Simulation summary

platinum telluride (Pt2Te) (#194); PBEsol; phonon-induced electrical resistivity parallel to the basal plane at room temperature 15.11 uOhm cm; phonon-limited resistivity along the c axis at room temperature 11.97 uOhm cm; EPC constant λ 0.445; electronic MFP λe (T = 300 K) 8.280 nm